Calculated properties

BaP10 in Cmc21, orthorhombic by r2SCAN with HSE06 band edges -> E_C − E_F at the n-type dopability limit -0.08 eV
YWN3 in P21/m by r2SCAN with HSE06 band edges -> E_C − E_F at the n-type dopability limit -0.54 eV